First-principles data

When ErLi2NdSe4 in P2/m, monoclinic is calculated with r²SCAN (remark: 4f levels left out), the energy above the convex hull is 7 meV atom⁻¹ and the mass density is 5.59 g/cm^3. We ran r2SCAN + SOC on C2H6Ag2N12 in C2/c, monoclinic (remark: The undoped crystal's own electrons and holes change the coefficient by 10 μV/K or more up to 10¹⁸ per cm³ at 600 K and up to 10¹⁹ at 900 K, and the second set's often at heavier doping and lower temperature too. Those values hang on the gap, and on giving electrons and holes the same relaxation time. r2SCAN usually makes a gap too narrow. HSE06 gives these bands a gap of 1.70 eV) and found that its σ_2/τ (undoped, 600 K) is 0.0036 ×10¹⁸ per Ω m s, its σ_2/τ (undoped, 900 K) is 0.067 ×10¹⁸ per Ω m s, its lowest principal conductivity over scattering time at 600 K without doping is 0.0032 ×10¹⁸ per Ω m s and its lowest principal conductivity over scattering time at 900 K without doping is 0.049 ×10¹⁸ per Ω m s. We ran LDA on C6Mo2Si3V in P3m1, trigonal and found that its DOS within ~0.4 eV of E_F is 0.331 states/eV per atom. We ran r2SCAN+rVV10 on the 2D heterostructure PtSe2/SnSe2 and found that its E_bind is 13.77 meV Å⁻², its interlayer spacing is 3.438 Å and its interfacial dipole step ΔV is 0.054 eV. We ran r²SCAN on the (100) face of GeMg5Rh6 in Immm, orthorhombic and found that its WF is 4.30 eV. We ran r2SCAN+U on AcBa2MoO6 in P2_1/c, monoclinic and found that its Mo-site μ_spin magnitude (incl. SOC) is 0.54 μB and its net spin moment with SOC is 1.00 μB per formula unit. We ran r2SCAN+U on Ca2FeO6W in P1, triclinic and found that its energy offset ΔE to the next same-spin valence band is 1.21 eV. When NiO6Y2Zn in R-3, rhombohedral is calculated with r2SCAN+U, the ν of the strongest IR band is 496 1/cm, the band strength A of the most intense IR absorption is 2013 km/mol, the IR intensity summed over all modes is 7429 km/mol and the highest polar LO phonon frequency is 690 1/cm. When As2NiO7Zn in P2_1/c, monoclinic is calculated with r2SCAN+U shifted to the HSE06 gap, the RI at 589 nm (46° from the c axis) is 1.82, the index of refraction at 22° to the a-axis for a wavelength of 589 nm is 1.86 and the refractive index n along [010] at λ = 589 nm is 1.88. When Pb2Sn2Sb2Te in R-3m is calculated with r²SCAN, the mass density is 7.56 g/cm^3, the energy above the convex hull of competing phases is 22 meV atom⁻¹ and the DOS at the Fermi level is 0.14 per eV per atom. When Cr2Nb in Fd-3m, cubic (on the lattice of VCr2) is calculated with r²SCAN, the DOS within ~0.2 eV of E_F is 0.975 states/eV per atom and the max. atomic spin moment m_s is 0.000 μB. When Hg(PF6)Cl in C2 is calculated with r2SCAN+rVV10, the electron effective mass m* is 0.47 m₀. We ran GGA-PBEsol on AuBaIn in P-6m2, hexagonal and found that its wavenumber of the lowest-lying optical phonon at the Brillouin zone centre (negative if imaginary) is 65.88 1/cm. We ran r²SCAN on Bi2O21S6 in P-1, triclinic and found that its energy above the convex hull is 0.0 meV atom⁻¹, its crystal binding energy relative to isolated atoms is 4.19 eV atom⁻¹, its mass density is 4.01 g/cm^3 and its formation energy with SOC is -1.317 eV atom⁻¹. When MnO12S3Ti in R3c, rhombohedral is calculated with r2SCAN+U, the Ti NQCC (absolute value) is 6.10 MHz, the highest NQR transition frequency for Ti is 1.31 MHz, the principal component of the electric field gradient at the sulfur site is -3.86 ×10²¹ V/m², the η of the EFG at S is 0.34, the S NQCC (absolute value) is 6.47 MHz and the highest NQR transition frequency for S is 3.30 MHz. When h-thulium manganite is calculated with r²SCAN, the mass density is 7.59 g/cm^3 and the energy above the convex hull of competing phases is -41 meV atom⁻¹.